Calculated properties

| Compound | Space group | Case | Functional | Result |
|---|---|---|---|---|
| Ti₂V₄Al₃ | C2/m | - | r2SCAN | second-order elastic constant C11 240 GPa; second-order elastic constant C12 41.6 GPa; second-order elastic constant C13 70.1 GPa; second-order elastic constant C22 227 GPa; second-order elastic constant C23 99.8 GPa; second-order elastic constant C33 189 GPa |
| HfVTi2N4 | Pmmm | - | r2SCAN+D3(BJ)-ATM | density of electronic states g(E) within roughly 0.2 eV on either side of the Fermi level 0.460 states/eV per atom |
| Sr₂ZnI₆ | C2/m | - | r2SCAN | formation energy per atom -1.50 eV per atom |
| CsGeTaS₅ | P1̄ | - | r2SCAN+rVV10 | second-order elastic constant C45 -1.0 GPa; second-order elastic constant C46 -0.4 GPa; second-order elastic constant C56 -4.0 GPa |
| MgNb₂Co₃Sb₃ | Cc | - | r2SCAN | principal EFG component V_zz at the Mg site -0.27 ×10²¹ V/m²; EFG asymmetry parameter η at the Mg site 0.43; Mg quadrupolar coupling magnitude 1.28 MHz; highest NQR transition frequency for Mg 0.370 MHz |
| Rh₃Te₄ | C2/m | (001) surface plane, terminated by Te over Rh and, on the other side, terminated by Rh over Te | r2SCAN | average surface energy 0.75 J/m2; mean surface stress (f_xx + f_yy)/2 (tension positive) 1.2 N/m |
| Ti₄CuZnC₂ | P6̄m2 | - | r2SCAN | plasma energy 3.39 eV; RMS Fermi velocity 3.21 ×10⁵ m/s; ρλ 15.6 ×10⁻¹⁶ Ω m²; smallest intraband plasma frequency 1.63 eV; maximum Drude plasma frequency 3.98 eV; ρ × λ (best axis) 11.4 ×10⁻¹⁶ Ω m² |
| Cd₂Sn₂BiAs₃ | C2 | - | PET-OMat-S+D3(BJ) (machine-learned potential) | minimum optical phonon frequency ω_min at the Γ point (imaginary modes negative) 29.34 1/cm |